Crystal  Space group  Theory  Magnetic moment [μB per formula unit]
TiW  Pmma, No. 51  r²SCAN  0.00
KCoTeCl  P4/nmm, No. 129  r2SCAN+rVV10  0.00